{"compound": "LaGaO3", "space_group": "I4/mcm", "system": "holes", "method": "r2SCAN + SOC", "absolute Seebeck coefficient S(T = 900 K) at doping level N = 1e+18 cm⁻³ [uV/K]": 870, "absolute Seebeck coefficient S(T = 900 K) at doping level N = 1e+19 cm⁻³ [uV/K]": 672, "absolute Seebeck coefficient S(T = 900 K) at doping level N = 1e+20 cm⁻³ [uV/K]": 475, "absolute Seebeck coefficient S(T = 900 K) at doping level N = 1e+21 cm⁻³ [uV/K]": 286}
{"compound": "MgZrN2", "space_group": "Pnma", "system": "n-type carriers", "method": "r2SCAN + SOC", "absolute Seebeck coefficient S(T = 900 K) at doping level N = 1e+18 cm⁻³ [uV/K]": -636, "absolute Seebeck coefficient S(T = 900 K) at doping level N = 1e+19 cm⁻³ [uV/K]": -438, "absolute Seebeck coefficient S(T = 900 K) at doping level N = 1e+20 cm⁻³ [uV/K]": -244, "absolute Seebeck coefficient S(T = 900 K) at doping level N = 1e+21 cm⁻³ [uV/K]": -91}
{"compound": "calcium zinc arsenate hydroxide", "space_group": "P212121", "system": "hole carriers", "method": "HSE06 + SOC", "absolute Seebeck coefficient S(T = 900 K) at doping level N = 1e+18 cm⁻³ [uV/K]": 776, "absolute Seebeck coefficient S(T = 900 K) at doping level N = 1e+19 cm⁻³ [uV/K]": 577, "absolute Seebeck coefficient S(T = 900 K) at doping level N = 1e+20 cm⁻³ [uV/K]": 379, "absolute Seebeck coefficient S(T = 900 K) at doping level N = 1e+21 cm⁻³ [uV/K]": 177}
{"compound": "Ba2TiSi2O8", "space_group": "P4bm", "system": "holes", "method": "HSE06 + SOC", "absolute Seebeck coefficient S(T = 900 K) at doping level N = 1e+18 cm⁻³ [uV/K]": 828, "absolute Seebeck coefficient S(T = 900 K) at doping level N = 1e+19 cm⁻³ [uV/K]": 630, "absolute Seebeck coefficient S(T = 900 K) at doping level N = 1e+20 cm⁻³ [uV/K]": 431, "absolute Seebeck coefficient S(T = 900 K) at doping level N = 1e+21 cm⁻³ [uV/K]": 232}
{"compound": "CaInAlF6", "space_group": "P312", "system": "electrons", "method": "r2SCAN + SOC", "absolute Seebeck coefficient S(T = 900 K) at doping level N = 1e+18 cm⁻³ [uV/K]": -726, "absolute Seebeck coefficient S(T = 900 K) at doping level N = 1e+19 cm⁻³ [uV/K]": -528, "absolute Seebeck coefficient S(T = 900 K) at doping level N = 1e+20 cm⁻³ [uV/K]": -331, "absolute Seebeck coefficient S(T = 900 K) at doping level N = 1e+21 cm⁻³ [uV/K]": -145}
{"compound": "barium magnesium fluoride", "space_group": "Cmc21", "system": "hole carriers", "method": "r2SCAN + SOC", "remark": "The holes are so heavy that they may hop rather than move in bands, which the calculation assumes", "absolute Seebeck coefficient S(T = 900 K) at doping level N = 1e+18 cm⁻³ [uV/K]": 934, "absolute Seebeck coefficient S(T = 900 K) at doping level N = 1e+19 cm⁻³ [uV/K]": 736, "absolute Seebeck coefficient S(T = 900 K) at doping level N = 1e+20 cm⁻³ [uV/K]": 538, "absolute Seebeck coefficient S(T = 900 K) at doping level N = 1e+21 cm⁻³ [uV/K]": 339}
{"compound": "BiIn2Te4", "space_group": "P4/nnc", "system": "n-type carriers", "method": "HSE06 + SOC", "absolute Seebeck coefficient S(T = 900 K) at doping level N = 1e+18 cm⁻³ [uV/K]": -251, "absolute Seebeck coefficient S(T = 900 K) at doping level N = 1e+19 cm⁻³ [uV/K]": -518, "absolute Seebeck coefficient S(T = 900 K) at doping level N = 1e+20 cm⁻³ [uV/K]": -327, "absolute Seebeck coefficient S(T = 900 K) at doping level N = 1e+21 cm⁻³ [uV/K]": -124}
{"compound": "Ca5Ta4O15", "space_group": "P-3c1", "system": "n-type carriers", "method": "HSE06 + SOC", "absolute Seebeck coefficient S(T = 900 K) at doping level N = 1e+18 cm⁻³ [uV/K]": -757, "absolute Seebeck coefficient S(T = 900 K) at doping level N = 1e+19 cm⁻³ [uV/K]": -559, "absolute Seebeck coefficient S(T = 900 K) at doping level N = 1e+20 cm⁻³ [uV/K]": -364, "absolute Seebeck coefficient S(T = 900 K) at doping level N = 1e+21 cm⁻³ [uV/K]": -187}